First-principles data

Formula	Symmetry	Theory	Remark	Net moment [μB/formula unit]
TiPbCSn	Pmm2	PBE	another spin order may be lower	1.59
CoLi4O8Rh3	P-1	PBE+U	another spin order may be lower	4.0
Cs2Se	P4_2/mnm	rev-vdW-DF2	-	0.00
Cu3Au-type HfRh3	-	HSE06	-	0.00
BaCu2O10PtSr2Y2	Cm	r²SCAN+U	-	0.00
H7LiO16S4	P-1	r²SCAN+rVV10	-	0.00
Cr2FeP3	P21/c	r²SCAN	-	5.23
Cu3GeIn6Se13Tl	R3	r²SCAN+rVV10	-	0.00
Cl5CoMo	Cmcm	r²SCAN+U	-	0.00
D023 Al3Hf	I4/mmm	r²SCAN	-	0.00
AsKLiNa	P-3m1	r²SCAN	-	0.00
NiCr2O4	Imma	r²SCAN	-	1.00
Co3Al2B2	Cmmm	r²SCAN	-	2.23
F8HfZr	P-4	r²SCAN	-	0.00
Fe3Ge	Fm-3m	r²SCAN	-	7.18
CsVSe2	C2/c	r²SCAN	the magnetic order is undecided	2.0
LaAcO2Te	Cmmm	r²SCAN	-	0.00
Co3Pd	Imm2	PBEsol	another spin order may be lower	5.67
AgF11LiZr2	C2/m	r²SCAN	-	0.00
Cl2MnS4Sc2	I4/mmm	PBE	another spin order may be lower	3.00
ScGeSe	P4/nmm	PBEsol	-	0.00
Fe6Ge2Si3Sn	P3m1	PBEsol	another spin order may be lower	6.28
Al2In4S9	P2_1	r²SCAN+rVV10	-	0.00
CS2Sc4	Cmmm	r²SCAN	-	0.00
Co4FeGa2V	I4_1/amd	r²SCAN	-	7.00
O4RhTa	Pca2_1	HSEsol	-	0.00
C3Fe2SiV3	P4/mmm	r²SCAN	-	0.00
O4RuTi	Cmmm	r²SCAN	-	0.00
FeO4Os	C2/m	r²SCAN	-	0.00
NiS2Th	P3m1	r²SCAN	-	0.00
B2CoMnW2	Pmn2_1	r²SCAN	-	0.00
rock salt AsPu	-	r²SCAN	-	0.00